Within r²SCAN+rVV10, Mg3As2Cl12 (space group P3) is found to have a net magnetic moment of 0.00 μB per formula unit.
Within r²SCAN+SOC, NaPrO2 (space group I41/amd) (remark: other calculations of this phase find no net moment) is found to have a net magnetic moment of 1.99 μB per formula unit.
Th2Ti2Sn2O3 (space group I4/mmm) was studied in r²SCAN, where its net magnetic moment equals 0.00 μB per formula unit.
TiMnRh2 (space group P4/mmm) was studied in r²SCAN, where its net magnetic moment equals 0.00 μB per formula unit.
Cs10AgCu4Nb4SbTe20 (space group C2) was studied in r²SCAN, where its net magnetic moment equals 0.00 μB per formula unit.
Within r²SCAN+rVV10, Sc2SiSe (space group Cmcm) is found to have a net magnetic moment of 0.00 μB per formula unit.
Bi2PoTe2 (space group C2/m) was studied in r²SCAN+rVV10, where its net magnetic moment equals 0.00 μB per formula unit.
Within r²SCAN+rVV10, MoReS3Te (space group P3m1) (remark: another spin order may be lower) is found to have a net magnetic moment of 0.73 μB per formula unit.
FeCoB2 (space group I-4m2) was studied in LDA, where its net magnetic moment equals 1.40 μB per formula unit.
hafnium monosilicide (space group I4/mmm) was studied in r²SCAN, where its net magnetic moment equals 0.00 μB per formula unit.
SrGe2Br6 (space group R3) was studied in optB88-vdW, where its net magnetic moment equals 0.00 μB per formula unit.
Within r²SCAN+rVV10, CeRu2Si2 (space group I4/mmm) is found to have a net magnetic moment of 0.9 μB per formula unit.
Within r²SCAN+rVV10, NaBi (space group P4/mmm) is found to have a net magnetic moment of 0.00 μB per formula unit.
Within GGA-PBEsol, BaNiS2 (space group P4/nmm) is found to have a net magnetic moment of 0.00 μB per formula unit.
Within r²SCAN, CaAl2As2O7 (space group R-3c) is found to have a net magnetic moment of 0.00 μB per formula unit.
RbKMn2F6 (space group I-42m) was studied in HSE (remark: not the ground state), where its net magnetic moment equals 10.0 μB per formula unit.
Within r²SCAN, BeMoO4 (space group I-4) is found to have a net magnetic moment of 0.00 μB per formula unit.
Within r²SCAN+U, Ni2Mn3Cr(PO4)6 (space group P1) is found to have a net magnetic moment of 1.00 μB per formula unit.
CoFeSe3 (space group C2/m) was studied in r²SCAN+rVV10, where its net magnetic moment equals 0.00 μB per formula unit.
Cr2Fe2PtNi3 (space group I4mm) was studied in GGA-PBEsol (remark: another spin order may be lower), where its net magnetic moment equals 6.46 μB per formula unit.
LiGeBO4 (space group I-4) was studied in r²SCAN+rVV10, where its net magnetic moment equals 0.00 μB per formula unit.
ordered spinel Li2MgMn3O8 was studied in r²SCAN+U, where its net magnetic moment equals 9.00 μB per formula unit.
potassium orthovanadate (space group P213) was studied in r²SCAN+rVV10, where its net magnetic moment equals 0.00 μB per formula unit.
Within r²SCAN, Ba2InO2N (space group Cmc21) is found to have a net magnetic moment of 0.00 μB per formula unit.